{"compound": "ringwoodite (Mg2SiO4)", "method": "r²SCAN", "volume of the unit cell (56 atoms) [Å³]": 521.7, "volume per atom [Å³]": 9.317}